Simulation summary

Bi2Te2O7 (C2/m) by r²SCAN shifted to the HSE06 gap → refractive index at long wavelengths 2.17, electronic permittivity 4.69, refractive index at 589 nm 2.24, birefringence at long wavelengths 0.245, birefringence at 589 nm 0.279, Abbe number 21
NaPb2LaS4 (I4/mmm) by r²SCAN shifted to the HSE06 gap with spin–orbit coupling → refractive index at long wavelengths 3.27, electronic permittivity 10.7, refractive index at 589 nm 3.65, birefringence at long wavelengths 0.088, birefringence at 589 nm 0.126, onset of direct absorption at 1 per μm 0.77 eV
GaAsO4·H2O (C2/c) by r²SCAN shifted to the HSE06 gap → refractive index at long wavelengths 1.72, electronic permittivity 2.95, refractive index at 589 nm 1.74, birefringence at long wavelengths 0.070, birefringence at 589 nm 0.071, Abbe number 56
C22H24O4S2 (P-1) by r²SCAN+rVV10 shifted to the HSE06 gap → refractive index at long wavelengths 1.76, electronic permittivity 3.11, refractive index at 589 nm 1.81, birefringence at long wavelengths 0.243, birefringence at 589 nm 0.283, Abbe number 20
CaY2F8 (Fmm2) by r²SCAN shifted to the HSE06 gap → refractive index at long wavelengths 1.47, electronic permittivity 2.17, refractive index at 589 nm 1.48, birefringence at long wavelengths 0.015, birefringence at 589 nm 0.016, Abbe number 97
K3In3SnS8 (R-3m) by r²SCAN+rVV10 shifted to the HSE06 gap → refractive index at long wavelengths 2.27, electronic permittivity 5.15, refractive index at 589 nm 2.38, birefringence at long wavelengths 0.116, birefringence at 589 nm 0.147, onset of direct absorption at 1 per μm 2.94 eV
SmMo2SbO9 (C2/c) by r²SCAN shifted to the HSE06 gap → refractive index at long wavelengths 2.02, electronic permittivity 4.09, refractive index at 589 nm 2.08, birefringence at long wavelengths 0.030, birefringence at 589 nm 0.035, Abbe number 24
BaCuO2 (Cmcm) by r²SCAN shifted to the HSE06 gap → refractive index at long wavelengths 2.22, electronic permittivity 4.93, refractive index at 589 nm 2.40, birefringence at long wavelengths 0.840, birefringence at 589 nm 1.188, onset of direct absorption at 1 per μm 3.24 eV
C17H15BrOS (P21) by r²SCAN+rVV10 shifted to the HSE06 gap → refractive index at long wavelengths 1.90, electronic permittivity 3.62, refractive index at 589 nm 2.01, birefringence at long wavelengths 0.526, birefringence at 589 nm 0.698, Abbe number 9.2
Tl3CuF6 (R-3m) by r²SCAN shifted to the HSE06 gap → refractive index at long wavelengths 2.33, electronic permittivity 5.44, refractive index at 589 nm 3.66, birefringence at long wavelengths 0.047, birefringence at 589 nm 2.573, onset of direct absorption at 1 per μm 1.75 eV
Ac2Ti2O5S2 (I4/mmm) by r²SCAN shifted to the HSE06 gap → refractive index at long wavelengths 2.35, electronic permittivity 5.54, refractive index at 589 nm 2.50, birefringence at long wavelengths 0.009, birefringence at 589 nm 0.011, onset of direct absorption at 1 per μm 2.66 eV
tetragonal YOF by r²SCAN shifted to the HSE06 gap → refractive index at long wavelengths 1.76, electronic permittivity 3.10, refractive index at 589 nm 1.78, birefringence at long wavelengths 0.036, birefringence at 589 nm 0.040, Abbe number 58 [observed: refractive index 1.728 (tetragonal, at 589 nm, middle principal value)]
CsLaCdSe3 (Cmcm) by r²SCAN+rVV10 shifted to the HSE06 gap → refractive index at long wavelengths 2.28, electronic permittivity 5.20, refractive index at 589 nm 2.42, birefringence at long wavelengths 0.107, birefringence at 589 nm 0.135, Abbe number 12
C13H12Cl2FeN3O3 (P-1) by r²SCAN+rVV10 shifted to the HSE06 gap → refractive index at long wavelengths 1.77, electronic permittivity 3.15, refractive index at 589 nm 1.82, birefringence at long wavelengths 0.298, birefringence at 589 nm 0.323, Abbe number 23
KRa2BiO5 (Immm) by r²SCAN shifted to the HSE06 gap → refractive index at long wavelengths 1.99, electronic permittivity 3.95, refractive index at 589 nm 2.07, birefringence at long wavelengths 0.064, birefringence at 589 nm 0.083, onset of direct absorption at 1 per μm 3.07 eV
K4Mn3Cl10 (I4/mmm) by r²SCAN+U+rVV10 shifted to the HSE06 gap → refractive index at long wavelengths 1.70, electronic permittivity 2.89, refractive index at 589 nm 1.73, birefringence at long wavelengths 0.003, birefringence at 589 nm 0.004, Abbe number 39
Sr2LaGaO5 (Fmmm) by r²SCAN shifted to the HSE06 gap → refractive index at long wavelengths 1.92, electronic permittivity 3.67, refractive index at 589 nm 1.95, birefringence at long wavelengths 0.017, birefringence at 589 nm 0.020, Abbe number 41
RbTl2Br3 (Immm) by r²SCAN+rVV10 shifted to the HSE06 gap → refractive index at long wavelengths 1.99, electronic permittivity 3.95, refractive index at 589 nm 2.07, birefringence at long wavelengths 0.027, birefringence at 589 nm 0.040, Abbe number 16
Cs2TiO3 (Cmcm) by r²SCAN shifted to the HSE06 gap → refractive index at long wavelengths 1.75, electronic permittivity 3.05, refractive index at 589 nm 1.78, birefringence at long wavelengths 0.081, birefringence at 589 nm 0.087, Abbe number 38
TlZnRuF6 (Imma) by r²SCAN shifted to the HSE06 gap → refractive index at long wavelengths 1.67, electronic permittivity 2.78, refractive index at 589 nm 1.70, birefringence at long wavelengths 0.037, birefringence at 589 nm 0.056, onset of direct absorption at 1 per μm 2.92 eV
(H3O)Br·H2O (P21/c) by r²SCAN+rVV10 shifted to the HSE06 gap → refractive index at long wavelengths 1.62, electronic permittivity 2.63, refractive index at 589 nm 1.64, birefringence at long wavelengths 0.024, birefringence at 589 nm 0.025, Abbe number 46
Cs6AuBr2Cl3 (C2/m) by r²SCAN+rVV10 shifted to the HSE06 gap → refractive index at long wavelengths 1.70, electronic permittivity 2.89, refractive index at 589 nm 1.75, birefringence at long wavelengths 0.002, birefringence at 589 nm 0.005, Abbe number 21
Cs2CrH4F10 (P21/c) by r²SCAN+U shifted to the HSE06 gap → refractive index at long wavelengths 1.46, electronic permittivity 2.14, refractive index at 589 nm 1.48, birefringence at long wavelengths 0.072, birefringence at 589 nm 0.079, Abbe number 51
ZnP4O11 (P21/c) by r²SCAN shifted to the HSE06 gap → refractive index at long wavelengths 1.57, electronic permittivity 2.47, refractive index at 589 nm 1.58, birefringence at long wavelengths 0.034, birefringence at 589 nm 0.035, Abbe number 80